Simulation summary

At the r2SCAN meta-GGA level, AlClH4Na2O4 in P4/nmm, tetragonal shows an electron DOS effective mass of 0.46 m₀, a NC (300 K) of 8e+18 cm^-3, an energy separation to the next conduction band of 1.94 eV, an effective hole mass of 4.1 m₀, a valence band DOS mass of 5.3 m₀ and a 300 K effective density of valence-band states NV of 3e+20 cm^-3.
According to r2SCAN+rVV10, C5H3Cl2HgI2N in C2/c, monoclinic has an electron DOS effective mass of 2.8 m₀, a NC (300 K) of 1.2e+20 cm^-3, an energy separation to the next conduction band of 0.00 eV, an effective hole mass of 1.2 m₀, a valence band DOS mass of 3.7 m₀ and a 300 K effective density of valence-band states NV of 1.7e+20 cm^-3.
According to r2SCAN meta-GGA, Ba3C4N8Na2 in P21/c, monoclinic has an electron DOS effective mass of 5.3 m₀, a NC (300 K) of 3.1e+20 cm^-3, an energy separation to the next conduction band of 0.00 eV, an effective hole mass of 9.8 m₀, a valence band DOS mass of 9.9 m₀ and a 300 K effective density of valence-band states NV of 7.8e+20 cm^-3.
At the r2SCAN meta-GGA level, O7P2PtSr in Imma, orthorhombic shows an electron DOS effective mass of 6.4 m₀, a NC (300 K) of 4.1e+20 cm^-3, an energy separation to the next conduction band of 0.24 eV, an effective hole mass of 0.51 m₀, a valence band DOS mass of 5.2 m₀ and a 300 K effective density of valence-band states NV of 2.9e+20 cm^-3.
At the r2SCAN meta-GGA level, FO2Ru in Pnna, orthorhombic shows an electron DOS effective mass of 10 m₀, a NC (300 K) of 7.9e+20 cm^-3, a splitting between the lowest CB and the next like-spin CB of 0.00 eV, an effective hole mass of 3.3 m₀, a valence band DOS mass of 8.2 m₀ and a 300 K effective density of valence-band states NV of 5.8e+20 cm^-3.
At the r2SCAN meta-GGA level, tetragonal AsFeLaO shows an electron DOS effective mass of 1.1 m₀, a NC (300 K) of 3e+19 cm^-3, a splitting between the lowest CB and the next like-spin CB of 0.13 eV, an effective hole mass of 0.80 m₀, a valence band DOS mass of 1.8 m₀ and a 300 K effective density of valence-band states NV of 6.2e+19 cm^-3.
According to r2SCAN+rVV10, tellurite (O2Te) has an electron DOS effective mass of 1.6 m₀, a NC (300 K) of 5e+19 cm^-3, an energy separation to the next conduction band of 0.00 eV, an effective hole mass of 1.1 m₀, a valence band DOS mass of 1.2 m₀ and a 300 K effective density of valence-band states NV of 3.2e+19 cm^-3.
According to r2SCAN+rVV10, C3S8 in P-1 has an electron DOS effective mass of 2.7 m₀, a NC (300 K) of 1.1e+20 cm^-3, an energy separation to the next conduction band of 0.18 eV, an effective hole mass of 1.5 m₀, a valence band DOS mass of 2.2 m₀ and a 300 K effective density of valence-band states NV of 8.2e+19 cm^-3.
At the r2SCAN+rVV10 level, vacancy-ordered double perovskite Cl6Cs2Te in Fm-3m, cubic shows an electron DOS effective mass of 1.6 m₀, a NC (300 K) of 5.2e+19 cm^-3, an energy separation to the next conduction band of 0.76 eV, an effective hole mass of 2.3 m₀, a valence band DOS mass of 8.7 m₀ and a 300 K effective density of valence-band states NV of 6.4e+20 cm^-3.
According to r2SCAN+U+rVV10, Cl6CrNaRb2 in Fm-3m, cubic has an electron DOS effective mass of 2.0 m₀, a NC (300 K) of 6.9e+19 cm^-3, a splitting between the lowest CB and the next like-spin CB of 0.18 eV, an effective hole mass of 2.4 m₀, a valence band DOS mass of 7.4 m₀ and a 300 K effective density of valence-band states NV of 5e+20 cm^-3.
According to r2SCAN+U, Li4CrO4 in Cmcm has an electron DOS effective mass of 3.5 m₀, a NC (300 K) of 1.6e+20 cm^-3, a splitting between the lowest CB and the next like-spin CB of 0.00 eV, an energy separation to the opposite-spin conduction band minimum of 1.00 eV, an effective hole mass of 3.9 m₀ and a valence band DOS mass of 2.9 m₀.
At the r2SCAN+rVV10 level, Ba2NiS5Zr in Cmc21, orthorhombic shows an electron DOS effective mass of 0.87 m₀, a NC (300 K) of 2e+19 cm^-3, a splitting between the lowest CB and the next like-spin CB of 0.12 eV, an effective hole mass of 0.77 m₀, a valence band DOS mass of 1.0 m₀ and a 300 K effective density of valence-band states NV of 2.6e+19 cm^-3.